Calculated properties

According to hybrid DFT (HSE06), SiSe$_{2}$ (Pa$\bar{3}$) has a unit cell volume (12 atoms) of 227.7 Å³ and a volume per atom of 18.98 Å³.